Calculated properties

crystal, space group, method, mixing energy relative to FeSi2 and FeSn2 in the P4/mmm structure [meV/atom], ν_VRH, longitudinal sound speed in the polycrystalline material [km s⁻¹], polycrystalline transverse sound velocity [km s⁻¹], Debye temperature derived from elastic moduli [K]
Fe2SnSi3, I4mm, DFT-PBEsol, 98.68, 0.256, 6.704, 3.842, 530.5